Simulation summary

* Ca2Pd2Ga3 intermetallic in C2/m: r²SCAN interband imaginary permittivity ε″ at 0.5 eV 63, interband imaginary permittivity ε″ at 0.75 eV 46, interband imaginary permittivity ε″ at 1 eV 29, interband imaginary permittivity ε″ at 1.25 eV 21, interband imaginary permittivity ε″ at 1.5 eV 19, interband imaginary permittivity ε″ at 2 eV 16
* barium platinum antimonide BaPtSb in I4_1md: r2SCAN+rVV10 interband imaginary permittivity ε″ at 3 eV 6.3, interband imaginary permittivity ε″ at 5 eV 6.5
* mercury(I) hydride in Fddd: r2SCAN+rVV10 interband imaginary permittivity ε″ at 3 eV 9.4, interband imaginary permittivity ε″ at 5 eV 5.1
* titanium vanadium carbide TiVC in P3m1: r²SCAN interband imaginary permittivity ε″ at 0.5 eV 46, interband imaginary permittivity ε″ at 0.75 eV 39, interband imaginary permittivity ε″ at 1 eV 35, interband imaginary permittivity ε″ at 1.25 eV 23, interband imaginary permittivity ε″ at 1.5 eV 25, interband imaginary permittivity ε″ at 2 eV 23
* calcium ruthenium rhodium silicide Ca2RuRh3Si4 in P-4m2: r²SCAN interband imaginary permittivity ε″ at 3 eV 11, interband imaginary permittivity ε″ at 5 eV 5.7
* AuGeTe in P2_1/c: r2SCAN+rVV10 interband imaginary permittivity ε″ at 0.5 eV 34, interband imaginary permittivity ε″ at 0.75 eV 37, interband imaginary permittivity ε″ at 1 eV 35, interband imaginary permittivity ε″ at 1.25 eV 27, interband imaginary permittivity ε″ at 1.5 eV 17, interband imaginary permittivity ε″ at 2 eV 18
* Zr2AuIn intermetallic in I4/mmm: r²SCAN interband imaginary permittivity ε″ at 0.5 eV 75, interband imaginary permittivity ε″ at 0.75 eV 43, interband imaginary permittivity ε″ at 1 eV 30, interband imaginary permittivity ε″ at 1.25 eV 20, interband imaginary permittivity ε″ at 1.5 eV 14, interband imaginary permittivity ε″ at 2 eV 11
* Sc2Au4ZnIn intermetallic in R-3m: r²SCAN interband imaginary permittivity ε″ at 3 eV 11, interband imaginary permittivity ε″ at 5 eV 9.1
* Cu3Te2Se in Imm2: r²SCAN interband imaginary permittivity ε″ at 3 eV 1.7, interband imaginary permittivity ε″ at 5 eV 8.2
* TaNb6Mo2 intermetallic in C2/m: r²SCAN interband imaginary permittivity ε″ at 0.5 eV 96, interband imaginary permittivity ε″ at 0.75 eV 57, interband imaginary permittivity ε″ at 1 eV 38, interband imaginary permittivity ε″ at 1.25 eV 25, interband imaginary permittivity ε″ at 1.5 eV 22, interband imaginary permittivity ε″ at 2 eV 23
* La2Cu2Ga intermetallic in Cmmm: r²SCAN interband imaginary permittivity ε″ at 3 eV 9.2, interband imaginary permittivity ε″ at 5 eV 7.1
* niobium copper germanide NbCuGe2 in P4/nmm: r²SCAN interband imaginary permittivity ε″ at 3 eV 19, interband imaginary permittivity ε″ at 5 eV 16
* CaRuCu intermetallic in Imma: r²SCAN interband imaginary permittivity ε″ at 3 eV 12, interband imaginary permittivity ε″ at 5 eV 5.4
* AcAg2 intermetallic in P6/mmm: r²SCAN interband imaginary permittivity ε″ at 3 eV 3.4, interband imaginary permittivity ε″ at 5 eV 4.6
* V5Mo2Rh intermetallic in I4/mmm: r²SCAN interband imaginary permittivity ε″ at 3 eV 27, interband imaginary permittivity ε″ at 5 eV 10
* Sc2MgAu4Ga intermetallic in R-3m: r²SCAN interband imaginary permittivity ε″ at 0.5 eV 141, interband imaginary permittivity ε″ at 0.75 eV 60, interband imaginary permittivity ε″ at 1 eV 35, interband imaginary permittivity ε″ at 1.25 eV 24, interband imaginary permittivity ε″ at 1.5 eV 16, interband imaginary permittivity ε″ at 2 eV 10
* zirconium silver gold carbide Zr4AgAuC2 in Amm2: r²SCAN interband imaginary permittivity ε″ at 0.5 eV 55, interband imaginary permittivity ε″ at 0.75 eV 34, interband imaginary permittivity ε″ at 1 eV 29, interband imaginary permittivity ε″ at 1.25 eV 21, interband imaginary permittivity ε″ at 1.5 eV 20, interband imaginary permittivity ε″ at 2 eV 18
* ZrPt2Zn intermetallic in Pmmn: r²SCAN interband imaginary permittivity ε″ at 3 eV 16, interband imaginary permittivity ε″ at 5 eV 11
* strontium calcium ruthenium oxide SrCaRuO4 in I4mm: r²SCAN interband imaginary permittivity ε″ at 3 eV 2.3, interband imaginary permittivity ε″ at 5 eV 2.5
* UScTc2 in P4/mmm: r²SCAN interband imaginary permittivity ε″ at 0.5 eV 41, interband imaginary permittivity ε″ at 0.75 eV 36, interband imaginary permittivity ε″ at 1 eV 30, interband imaginary permittivity ε″ at 1.25 eV 33, interband imaginary permittivity ε″ at 1.5 eV 29, interband imaginary permittivity ε″ at 2 eV 43
* silver telluride Ag5Te6 in C2/m: r2SCAN+rVV10 interband imaginary permittivity ε″ at 0.5 eV 135, interband imaginary permittivity ε″ at 0.75 eV 75, interband imaginary permittivity ε″ at 1 eV 35, interband imaginary permittivity ε″ at 1.25 eV 17, interband imaginary permittivity ε″ at 1.5 eV 9.0, interband imaginary permittivity ε″ at 2 eV 3.7
* Sc5Cu2 in C2/c: r²SCAN interband imaginary permittivity ε″ at 0.5 eV 40, interband imaginary permittivity ε″ at 0.75 eV 36, interband imaginary permittivity ε″ at 1 eV 35, interband imaginary permittivity ε″ at 1.25 eV 31, interband imaginary permittivity ε″ at 1.5 eV 25, interband imaginary permittivity ε″ at 2 eV 18
* Ti5C4O in R-3m: r²SCAN interband imaginary permittivity ε″ at 3 eV 12, interband imaginary permittivity ε″ at 5 eV 11
* tantalum indium carbide Ta3InC in Cmcm: r²SCAN interband imaginary permittivity ε″ at 3 eV 15, interband imaginary permittivity ε″ at 5 eV 9.9